1. 1T-silicon ditelluride, for T = 300 K: r2SCAN+rVV10 median vg of heat-carrying phonons along the κ_max direction 1.7 km s⁻¹, median τ of heat-carrying phonons along the κ_max direction 12 ps